compound, space group, theory, result
V3Pt intermetallic, Pm-3m, rMS-RPBEl, unit cell volume 55.27 Å³; number of atoms in the cell 4; volume per atom 13.82 Å³
KB3H3, Fm-3m, SCAN, volume of the conventional unit cell (56 atoms) 667.4 Å³
Nd2B3C2, Cmmm, r²SCAN, unit cell volume 187.2 Å³; number of formula units Z 2
Y2ScAlO6 (yttrium scandium aluminum oxide), R-3, MACE-MPA-0 (machine-learned potential), unit cell volume (hexagonal axes) 350.7 Å³; number of formula units Z 3